Crystal & Symmetry & Functional & Result \\
\hline
La$_{2}$YAu$_{2}$Zn$_{2}$Si$_{4}$ & #71 & DFT-r2SCAN & main component V$_{zz}$ of the EFG tensor at Zn 1.51 ×10²¹ V/m²; zinc electric field gradient (EFG) asymmetry parameter 0.55; magnitude of the Zn quadrupole coupling constant 4.45 MHz; frequency of the uppermost Zn NQR line 1.27 MHz \\
Zr$_{3}$WMn$_{8}$ & #1 & DFT-r2SCAN & main component V$_{zz}$ of the EFG tensor at W 7.21 ×10²¹ V/m²; tungsten electric field gradient (EFG) asymmetry parameter 0.19 \\
ordered Mg$_{2}$In$_{0.5}$Ga$_{0.5}$ & #123 & DFT-r2SCAN & main component V$_{zz}$ of the EFG tensor at Mg 0.41 ×10²¹ V/m²; magnesium electric field gradient (EFG) asymmetry parameter 0.99; magnitude of the Mg quadrupole coupling constant 1.97 MHz; frequency of the uppermost Mg NQR line 0.523 MHz; main component V$_{zz}$ of the EFG tensor at In -7.65 ×10²¹ V/m²; indium electric field gradient (EFG) asymmetry parameter 0.00 \\
Eu2ZnAl7 & P4mm & DFT-r2SCAN & main component V$_{zz}$ of the EFG tensor at Zn -1.11 ×10²¹ V/m²; zinc electric field gradient (EFG) asymmetry parameter 0.00; magnitude of the Zn quadrupole coupling constant 3.27 MHz; frequency of the uppermost Zn NQR line 0.982 MHz \\